CsNa2TaSe3O (Cm, no. 8), at a pressure of 1 GPa; DFT-LDA; calculated E_g^dir 2.526 eV
Na3InP2O8 (C2/m); M08-SO; calculated E_g^dir 8.739 eV
CsNaPH (P3m1), at 2 GPa; GW (G0W0@HSE06); calculated E_g^dir 3.243 eV
Ag2SnS2Te (Cmc2_1, no. 36), +1% [100] uniaxial strain; HSE; calculated E_g^dir 1.205 eV; strain-induced change in total energy 0.326 meV/atom; uniaxial normal stress (compression negative) 0.417 GPa